Computed values

## iron(II) hydrazinium sulfate (Fe(N2H5)2(SO4)2) (space group P1̄, #2)
r2SCAN+U+rVV10 results
isochoric heat capacity (50 K): 50 J/(mol K)
isochoric heat capacity (100 K): 123 J/(mol K)
isochoric heat capacity (200 K): 217 J/(mol K)
isochoric heat capacity (298 K): 282 J/(mol K)
isochoric heat capacity (600 K): 410 J/(mol K)
isochoric heat capacity (1000 K): 495 J/(mol K)

## Sr₂Ni₃CuSi₂ (space group P3m1, #156)
DFT (r2SCAN) results
energy above hull: 8 meV/atom
cohesive energy: 4.30 eV/atom
states at Fermi level: 0.47 per eV per atom
unenhanced Sommerfeld coefficient: 8.96 mJ/(mol K²)
density: 5.27 g/cm³

## Ti₂CrIr (space group Fm3̄m, #225)
DFT (r2SCAN) results
energy above hull: 7 meV/atom
cohesive energy: 5.57 eV/atom
states at Fermi level: 0.66 per eV per atom
unenhanced Sommerfeld coefficient: 6.20 mJ/(mol K²)
density: 9.79 g/cm³
formation energy with spin-orbit coupling: -0.581 eV/atom

## Cu8Sn3GeS12 (space group P1)
a learned potential, harmonic, at constant volume, without any electrons' part, on a structure that the potential relaxed and DFT didn't results
harmonic heat capacity at 298 K by a learned potential: 542 J/(mol K)

## ZnC2S2O6F6 (space group R-3)
r2SCAN+rVV10 results
isochoric heat capacity (50 K): 71 J/(mol K)
isochoric heat capacity (100 K): 133 J/(mol K)
isochoric heat capacity (200 K): 216 J/(mol K)
isochoric heat capacity (298 K): 269 J/(mol K)
isochoric heat capacity (600 K): 357 J/(mol K)
isochoric heat capacity (1000 K): 394 J/(mol K)

## BaSrAuSb (space group F4̄3m, #216)
DFT (r2SCAN) results
lowest optical phonon at the zone centre (negative if imaginary): 42.21 cm⁻¹
mean linear thermal expansion coefficient at 300 K: 20.66 10⁻⁶/K
mean Grüneisen parameter at 300 K: 1.878
heat capacity at constant pressure at 300 K: 102.00 J/(mol K)
entropy at 298.15 K: 214.52 J/(mol K)

## Co₂Cu₄Al (space group C2/m, #12)
PBEsol+DMFT results
electronic heat capacity coefficient γ: 18.312 mJ/(mol K²)

## Sr₈PtN₄ (space group R3̄m, #166)
r2SCAN+rVV10 results
energy above hull: 19 meV/atom
cohesive energy: 3.87 eV/atom
states at Fermi level: 0.13 per eV per atom
unenhanced Sommerfeld coefficient: 4.0 mJ/(mol K²)
density: 4.44 g/cm³
formation energy with spin-orbit coupling: -0.715 eV/atom

## K₃FeO₂ (space group P4₁2₁2, #92)
DFT (r2SCAN) results
isochoric heat capacity (50 K): 53.4 J/(mol K)
isochoric heat capacity (100 K): 98.4 J/(mol K)
isochoric heat capacity (200 K): 125.4 J/(mol K)
isochoric heat capacity (298 K): 135.0 J/(mol K)
isochoric heat capacity (600 K): 145.2 J/(mol K)
isochoric heat capacity (1000 K): 147.6 J/(mol K)

## La₃CoSi₃ (space group C2/m, #12)
DFT (r2SCAN) results
energy above hull: 64 meV/atom
cohesive energy: 5.03 eV/atom
states at Fermi level: 0.53 per eV per atom
unenhanced Sommerfeld coefficient: 8.68 mJ/(mol K²)
density: 5.69 g/cm³

## La5Sc4 (space group I4/mmm)
DFT (r2SCAN) results
energy above hull: 84 meV/atom
cohesive energy: 3.89 eV/atom
states at Fermi level: 1.36 per eV per atom
unenhanced Sommerfeld coefficient: 28.89 mJ/(mol K²)
density: 5.05 g/cm³

## ordered Cs₀.₅K₀.₅ClO₄ (space group R3̄m, #166)
DFT (r2SCAN) results
isochoric heat capacity (50 K): 46.2 J/(mol K)
isochoric heat capacity (100 K): 66.0 J/(mol K)
isochoric heat capacity (200 K): 85.8 J/(mol K)
isochoric heat capacity (298 K): 102.0 J/(mol K)
isochoric heat capacity (600 K): 130.2 J/(mol K)
isochoric heat capacity (1000 K): 141.6 J/(mol K)

## Nb2C (space group P-3m1), +1.2% shear strain between [1-100] and [11-20]
PBEsol+DMFT results
electronic heat capacity coefficient γ: 2.910 mJ/(mol K²)
observed: unstrained Nb2C (orthorhombic): Sommerfeld coefficient = 0.84 mJ/(mol K²) (low-temperature specific heat)

## ordered Zr₀.₇₅Ti₀.₂₅Sb (space group R3, #146)
DFT (r2SCAN) results
energy above hull: 34 meV/atom
cohesive energy: 4.71 eV/atom
states at Fermi level: 0.47 per eV per atom
unenhanced Sommerfeld coefficient: 2.20 mJ/(mol K²)
density: 7.59 g/cm³
formation energy with spin-orbit coupling: -0.718 eV/atom

## LaRuSn₃ (space group I4mm, #107)
PBEsol+DMFT results
electronic heat capacity coefficient γ: 4.850 mJ/(mol K²)

## RbUO3 (space group Pm-3m)
r2SCAN+U results
vibrational entropy (50 K): 11.0 J/(mol K)
vibrational entropy (100 K): 40.5 J/(mol K)
vibrational entropy (200 K): 96.0 J/(mol K)
vibrational entropy (298 K): 137.0 J/(mol K)
vibrational entropy (600 K): 218.0 J/(mol K)
vibrational entropy (1000 K): 280.0 J/(mol K)

## ZrTi₂CuGa₂ (space group I4/mmm, #139)
PBEsol+DMFT results
electronic heat capacity coefficient γ: 14.412 mJ/(mol K²)

## CuCo2Sn (space group P4/mmm)
PBEsol+DMFT results
electronic heat capacity coefficient γ: 32.252 mJ/(mol K²)

## Hf4Zn3Ga (space group Pmm2)
DFT (r2SCAN) results
energy above hull: 36 meV/atom
cohesive energy: 4.40 eV/atom
states at Fermi level: 0.68 per eV per atom
unenhanced Sommerfeld coefficient: 12.72 mJ/(mol K²)
density: 11.2 g/cm³
formation energy with spin-orbit coupling: -0.310 eV/atom

## Cu5Sn (space group F-43m)
first-order quasi-harmonic phonons in HSE06 (with r2SCAN's k-mesh correction) results
mean linear thermal expansion at 300 K by HSE06: 25.4 10⁻⁶/K
mean Grüneisen parameter at 300 K by HSE06: 2.79
thermal pressure coefficient at 300 K by HSE06: 8.00 MPa/K
Reuss bulk modulus at 300 K by HSE06: 96.1 GPa
heat capacity at constant pressure at 300 K by HSE06: 154.8 J/(mol K)
volume at 300 K with vibrations by HSE06: 14.23 Å³ per atom

## Sr₂InSn₂ (space group C2/m, #12)
DFT (r2SCAN) results
energy above hull: 43 meV/atom
cohesive energy: 3.16 eV/atom
states at Fermi level: 0.27 per eV per atom
unenhanced Sommerfeld coefficient: 3.15 mJ/(mol K²)
density: 5.41 g/cm³
formation energy with spin-orbit coupling: -0.658 eV/atom

## TiWMoIr (space group F4̄3m, #216)
PBEsol+DMFT results
electronic heat capacity coefficient γ: 7.144 mJ/(mol K²)

## Mg₂Rh₄GaSi (space group P4/mmm, #123)
DFT (r2SCAN) results
energy above hull: 0.0 meV/atom
cohesive energy: 4.88 eV/atom
states at Fermi level: 0.19 per eV per atom
unenhanced Sommerfeld coefficient: 3.52 mJ/(mol K²)
density: 8.58 g/cm³

## ZrScFePd (space group I4/mmm, #139)
PBEsol+DMFT results
electronic heat capacity coefficient γ: 11.220 mJ/(mol K²)

## NiRhPt (space group Cm, #8)
DFT (r2SCAN) results
energy above hull: 38 meV/atom
cohesive energy: 5.31 eV/atom
states at Fermi level: 1.14 per eV per atom
unenhanced Sommerfeld coefficient: 8.04 mJ/(mol K²)
density: 14.68 g/cm³
formation energy with spin-orbit coupling: -0.050 eV/atom

## Y2Ag4Al3 (space group Fmmm)
DFT (r2SCAN) results
energy above hull: 9 meV/atom
cohesive energy: 3.79 eV/atom
states at Fermi level: 0.33 per eV per atom
unenhanced Sommerfeld coefficient: 6.93 mJ/(mol K²)
density: 6.66 g/cm³

## Pd₄SnSb₃ (space group Imm2, #44)
DFT (r2SCAN) results
energy above hull: 0.0 meV/atom
cohesive energy: 3.87 eV/atom
states at Fermi level: 0.36 per eV per atom
unenhanced Sommerfeld coefficient: 6.88 mJ/(mol K²)
density: 9.24 g/cm³
formation energy with spin-orbit coupling: -0.446 eV/atom

## BaYCuSe3 (space group Cmcm)
r2SCAN+rVV10 results
isochoric heat capacity (50 K): 61.2 J/(mol K)
isochoric heat capacity (100 K): 112.2 J/(mol K)
isochoric heat capacity (200 K): 138.6 J/(mol K)
isochoric heat capacity (298 K): 144.6 J/(mol K)
isochoric heat capacity (600 K): 148.2 J/(mol K)
isochoric heat capacity (1000 K): 149.4 J/(mol K)

## SrScRh6B4 (space group Pmmm)
DFT (r2SCAN) results
energy above hull: 15 meV/atom
cohesive energy: 5.93 eV/atom
states at Fermi level: 0.28 per eV per atom
unenhanced Sommerfeld coefficient: 7.9 mJ/(mol K²)
density: 8.44 g/cm³

## Yb3Pt4 (space group R-3)
DFT (r2SCAN) results
energy above hull: 65 meV/atom
cohesive energy: 5.22 eV/atom
states at Fermi level: 1.94 per eV per atom
unenhanced Sommerfeld coefficient: 31.99 mJ/(mol K²)
density: 15.48 g/cm³
formation energy with spin-orbit coupling: -1.091 eV/atom

## Cu₂NiSiS₄ (space group Fmm2, #42)
DFT (r2SCAN) results
isochoric heat capacity (50 K): 42.4 J/(mol K)
isochoric heat capacity (100 K): 94.4 J/(mol K)
isochoric heat capacity (200 K): 152.0 J/(mol K)
isochoric heat capacity (298 K): 174.4 J/(mol K)
isochoric heat capacity (600 K): 192.8 J/(mol K)
isochoric heat capacity (1000 K): 196.8 J/(mol K)

## MgSc2TiO (space group P4/mmm)
PBEsol+DMFT results
electronic heat capacity coefficient γ: 10.070 mJ/(mol K²)